With r2SCAN, we obtain for the 121Sb Mössbauer spectrum of CaPd7Sb2 in I4/mmm an antimony isomer shift referenced to InSb of 1.47 mm/s, a quadrupole coupling eQV_zz at the Sb site of 2.45 mm/s, a V$_{zz}$ at the Sb nucleus of -5.60 ×10²¹ V/m² and an asymmetry parameter of the electric field gradient at Sb of 0.00.

Calculations on the 121Sb Mössbauer spectrum of Sc6Sb2As3Te in C2/m with r2SCAN yield an antimony isomer shift referenced to InSb of 1.32 mm/s, a quadrupole coupling eQV_zz at the Sb site of 0.47 mm/s, a V$_{zz}$ at the Sb nucleus of -1.08 ×10²¹ V/m² and an asymmetry parameter of the electric field gradient at Sb of 0.29.

Calculations on Sb-121 Mossbauer data on Hf$_6$NiSb$_2$ in P$\bar{6}$2m, #189 with r2SCAN yield an antimony isomer shift referenced to InSb of 2.38 mm/s, a quadrupole coupling eQV_zz at the Sb site of 0.53 mm/s, a V$_{zz}$ at the Sb nucleus of -1.20 ×10²¹ V/m² and an asymmetry parameter of the electric field gradient at Sb of 0.00.

Calculations on Sb-121 Mossbauer data on La$_{10}$Sb$_3$Te$_3$ in P$\bar{6}$2m, #189 with r2SCAN+rVV10 yield an antimony isomer shift referenced to InSb of 1.34 mm/s, a quadrupole coupling eQV_zz at the Sb site of -2.09 mm/s, a V$_{zz}$ at the Sb nucleus of 4.76 ×10²¹ V/m² and an asymmetry parameter of the electric field gradient at Sb of 0.75.

With r2SCAN, we obtain for Sb-121 Mossbauer data on TaNi$_9$Sb$_2$ in P4/mmm, #123 an antimony isomer shift referenced to InSb of 3.20 mm/s, a quadrupole coupling eQV_zz at the Sb site of -1.17 mm/s, a V$_{zz}$ at the Sb nucleus of 2.66 ×10²¹ V/m² and an asymmetry parameter of the electric field gradient at Sb of 0.00.

With r2SCAN, we obtain for Sb-121 Mossbauer data on Pt$_9$CuSb$_2$ in P4/mmm, #123 an antimony isomer shift referenced to InSb of 0.39 mm/s, a quadrupole coupling eQV_zz at the Sb site of -0.30 mm/s, a V$_{zz}$ at the Sb nucleus of 0.68 ×10²¹ V/m² and an asymmetry parameter of the electric field gradient at Sb of 0.00.

Calculations on Sb-121 Mossbauer data on Ba$_2$SbO$_2$SBr in P2$_1$/m, #11 with r2SCAN+rVV10 yield an antimony isomer shift referenced to InSb of -1.01 mm/s, a quadrupole coupling eQV_zz at the Sb site of 14.81 mm/s, a V$_{zz}$ at the Sb nucleus of -33.8 ×10²¹ V/m² and an asymmetry parameter of the electric field gradient at Sb of 0.12.

Calculations on the 121Sb Mössbauer spectrum of Pa3Sb4 in I-43d with r2SCAN+rVV10 yield an antimony isomer shift referenced to InSb of 0.88 mm/s, a quadrupole coupling eQV_zz at the Sb site of 1.59 mm/s, a V$_{zz}$ at the Sb nucleus of -3.62 ×10²¹ V/m² and an asymmetry parameter of the electric field gradient at Sb of 0.00.

With r2SCAN, we obtain for Sb-121 Mossbauer data on MgPd$_5$Sb in P4/mmm, #123 an antimony isomer shift referenced to InSb of 1.75 mm/s, a quadrupole coupling eQV_zz at the Sb site of 1.65 mm/s, a V$_{zz}$ at the Sb nucleus of -3.76 ×10²¹ V/m² and an asymmetry parameter of the electric field gradient at Sb of 0.00.